Calculated properties

## GdNi₁₂B₆ [No. 166]
r2SCAN results
formation energy per atom: -0.39 eV/atom

## Ge2BrCl3 [Pc]
optB86b-vdW results
formation energy per atom: -0.86 eV/atom